First-principles data

r²SCAN gives monoclinic Y6As5S (C2/m, no. 12) a unit cell volume (24 atoms) of 578.7 Å³ and a volume per atom of 24.11 Å³.